{"formula": "HfMnLi2O4", "sg": "I-4m2", "xc": "r2SCAN+U", "formation energy [eV per atom]": -2.78}
{"formula": "Mg2La2Sb3", "sg": "C2/m", "xc": "r2SCAN+rVV10", "maximum ρλ over the transport axes [×10⁻¹⁶ Ω m²]": 85.9, "current spin polarization [%]": 12}
{"formula": "Ca5Ba7", "sg": "Cmmm", "xc": "r2SCAN", "cohesive energy Ec [eV per atom]": 2.02, "mass density [g/cm³]": 2.89}
{"formula": "InRhRuZr", "sg": "F-43m", "xc": "r2SCAN", "ε2^inter(3 eV)": 22, "ε2^inter(5 eV)": 11}